First-principles data

Compound  Symmetry  Functional  Total spin moment per formula unit [μB]
Cs$_{2}$BaSrBr$_{6}$  P2$_{1}$/c, monoclinic  r²SCAN  0.00